* Ca$_{15}$CuO$_{16}$ in No. 119: r2SCAN0 (remark: the magnetic order is undecided) net magnetic moment μ 0.0 μ_B/atom
* SiS$_2$F$_{12}$ in No. 148: optB86b-vdW net magnetic moment μ 0.0 μ_B/atom
* C$_5$H$_4$MnN$_2$O$_5$ in No. 4: r2SCAN+rVV10 net magnetic moment μ 0.0 μ_B/atom
* Na$_2$MgAs$_2$ in No. 127: r2SCAN+rVV10 net magnetic moment μ 0.0 μ_B/atom